DFT results

Q: What does r2SCAN+rVV10 give for orthorhombic Ba₂ZnAs₂ (Ibam) (absolute temperature 300 K)?
A: The median phonon MFP for thermal transport is 23 nm, the median group velocity of heat-carrying phonons is 1.8 km s⁻¹ and the κ-weighted median phonon relaxation time is 10 ps.

Task: estimate the DFT-r2SCAN result for tetragonal BaSm₂PtO₅ (P4/mbm) (absolute temperature 600 K).
Answer: median phonon MFP for thermal transport 4.0 nm, median group velocity of heat-carrying phonons 2.4 km s⁻¹ and κ-weighted median phonon relaxation time 2.0 ps